[r²SCAN] Ba2Al2Ge3 in C2/m: Ba 5p electron count per atom (filled states) = 5.9, barium 5p band centre (filled states only, Fermi level at zero) = -13.56 eV, Al 3p electron count per atom (filled states) = 2.0, aluminum 3p band centre (filled states only, Fermi level at zero) = -3.80 eV, Ge 4s electron count per atom (filled states) = 1.5, germanium 4s band centre (filled states only, Fermi level at zero) = -7.93 eV
[SCAN+rVV10] Li5Cd4 in P-3m1: electronic density of states near the Fermi level (within about 0.2 eV) = 0.352 states/eV per atom
[HSE06+D3] TiSeS4 in P2/m, -3.6% biaxial strain in the (100) plane, other dimensions held: mean nearest-neighbour distance = 2.390 Å, min. Se–1NN distance = 2.413 Å, distance from selenium to the furthest atom in its first coordination sphere = 2.424 Å
[r2SCAN shifted to the HSE06 gap + spin-orbit coupling] Tl3La2BiS6 in C2/m: long-wavelength limit of the optical refractive index n∞ = 2.91, ion-clamped dielectric constant = 8.46, refractive index at 589 nm = 3.62, optical birefringence (λ → ∞) = 0.024, birefringence at a wavelength of 589 nm = 0.202, threshold energy for direct absorption of 1 per micrometer = 2.09 eV
[r²SCAN] Fe3Ni(221) slab in P4/mmm: work function Φ = 4.18 eV
[r2SCAN+U] Sr3AlV2O9 in P-3m1: real part of the relative permittivity at 633 nm = 6.0, imaginary part of the relative permittivity at 633 nm = 0.11
[HSE06] Cs3Rb3ZnF8 in R-3m: calculated smallest valence-to-conduction band separation at the same k-point = 5.99 eV, calculated E_gap with SO coupling = 5.88 eV
[HSE06] Rb4LiNp3O12 in Im-3m: calculated Eg = 2.92 eV
[r²SCAN] L12 TaRh3 in Pm-3m, at 600 K (remark: metallic, and in good metals electrons carry most of the heat; by r2SCAN, their part is 87 W/(m K) at 300 K; the lattice part leaves out scattering by electrons, so may be too high): lattice thermal conductivity = 9.9 W m⁻¹ K⁻¹, isotopically pure lattice thermal conductivity = 9.9 W m⁻¹ K⁻¹, lattice thermal conductivity at a grain size of 100 nm = 8.2 W m⁻¹ K⁻¹, phonon thermal diffusivity = 3.5 mm²/s, ρc_v = 2.83 MJ/(m³ K), heat-capacity-weighted anharmonic phonon linewidth as a percentage of frequency = 0.83
[MACE-MPA-0 (machine-learned potential)] MgCd2ZnSe4 in R3m: V/N = 27.8 A^3/atom
[r²SCAN] K2SrPuF8 in I-4m2: calculated smallest valence-to-conduction band separation at the same k-point = 1.67 eV
[r2SCAN+U] TiV3O8 in P1: effective mass of electrons = 4.30 m₀
[r²SCAN] IrAsTe in P213: V/N = 19.9 A^3/atom
[r²SCAN] Ba3Ag2Ga4 in C2/m: mean atoms-in-molecules (AIM) charge on Ba = 1.24 e, mean atoms-in-molecules (AIM) charge on Ag = -0.70 e, mean atoms-in-molecules (AIM) charge on Ga = -0.58 e
[r2SCAN + spin-orbit coupling] Zn2P2S6 in P-1: SOC-induced valence-band spin splitting = 0.00 meV, spin-splitting parameter α of the valence band = 0.00 eV Å, magnitude of the conduction-band spin splitting = 0.00 meV, spin-splitting strength α in the conduction band = 0.00 eV Å
[r²SCAN] Sr2Pt4Sn3Si in P-4m2: nearest-neighbour Pt–Si distance = 2.59 Å, nearest-neighbour Pt–Sn distance = 2.59 Å, nearest-neighbour Sr–Sn distance = 3.46 Å